{"formula": "monoclinic CuCaLiSiS4", "sg": "Pc", "xc": "r2SCAN, for one domain at 0 K", "magnitude of the longitudinal piezoelectric coefficient d33 along c [pC/N]": 18.8}
{"formula": "V3MoO6", "sg": "R32", "xc": "r2SCAN+U+rVV10, for one domain at 0 K", "magnitude of the longitudinal piezoelectric coefficient d33 along c [pC/N]": 0.0}